DFT results

1. Tm4ZrN5 (space group I4/m): r²SCAN cell volume V 264.6 Å³, number of atoms in the cell 20
2. Hf3IrPt2Sn3 (space group I-4m2): PBE volume of the unit cell (18 atoms) 390.6 Å³
3. HfTi2Ni2Pd2As4 (space group Pm): r²SCAN volume of the conventional unit cell 175.7 Å³, number of formula units Z 1
4. Ba2TiTaO6 (space group P4/mmm): PBE+U unit cell volume 137.9 Å³, number of formula units Z 1
5. Sr2GeI6 (space group R-3m): optPBE-vdW conventional cell volume (hexagonal axes) 1186 Å³, number of formula units Z 3, volume per atom 43.93 Å³
6. ordered Sc0.5Ga0.25Al0.25N (space group P4mm): HSE06 volume of the unit cell (8 atoms) 81.32 Å³
7. Ta3V8Pt (space group R3m): r²SCAN cell volume (hexagonal axes) 525.6 Å³, number of formula units Z 3, volume per atom 14.60 Å³
8. Sn2TiS6 (space group C2/m): rev-vdW-DF2 unit-cell volume (18 atoms) 393.8 Å³, volume per atom 21.88 Å³
9. CsRb3Se2 (space group P-4m2): HSE06 unit-cell volume 272.8 Å³, number of formula units Z 1, volume per atom 45.46 Å³
10. Ba2LuBiO6 (space group R-3): PBE cell volume (hexagonal axes) 477.9 Å³, number of formula units Z 3
11. Ca3ZnCu2O6 (space group P2/m): SevenNet-0 (machine-learned potential) conventional cell volume (12 atoms) 145.9 Å³
12. ordered SrAs0.25P2.75 (space group P1): PBEsol volume of the conventional unit cell 363.1 Å³, number of atoms in the cell 16
13. KAgSe (space group P4/nmm): HSE06 unit cell volume 158.8 Å³, number of atoms in the cell 6
14. Cu2HfAs2 (space group P-3m1): PBEsol unit cell volume (5 atoms) 83.32 Å³
15. Ta2Ir5Pd (space group P4/mmm): r²SCAN volume of the unit cell 118.9 Å³, number of formula units Z 1
16. LiMoAsO4F2 (space group P21212): r2SCAN+rVV10 unit cell volume 217.6 Å³, number of atoms in the cell 18